First-principles data

With r2SCAN, we obtain for orthorhombic Y₄Au₃Al (Pmm2) an unscreened Drude plasma frequency ħω_p of 2.93 eV, a minimum principal-axis bare plasma energy ħω_p,min of 1.69 eV, a lowest plasmon frequency of 12.75 eV, a −ε1/ε2 at 633 nm of 0.53, a solar absorptance αs (opaque) of 40 % and a visible light transmittance of a 10 nm film of 38 %.

With HSE06, we obtain for a N monovacancy in γ-Sn₃N₄ a (3+/2+) triple donor level above the valence band of 0.63 eV, a (3+/2+) triple donor level below the conduction band of 1.00 eV, a (2+/+) double donor level above the valence band of 0.68 eV, a (2+/+) double donor level below the conduction band of 0.96 eV, a (+/0) donor level above the valence band of 1.64 eV and a (+/0) donor level below the conduction band of 0.00 eV.

Calculations on Y2ScRh3Ni6 (C2/m) with PET-OMat-S (machine-learned potential) yield a volume per atom of 14.6 A^3/atom.

Calculations on a (112̄0) surface slab of IrCu₃Al₆ (thickness ≈ 8 Å, Co substituted for the outermost Al) with HSE06 yield a mean density of states in a window of roughly ±0.2 eV centred on EF of 0.295 states/eV per atom, a near-EF spin polarization of -6.34 % and a largest on-site spin moment of 2.138 μ_B.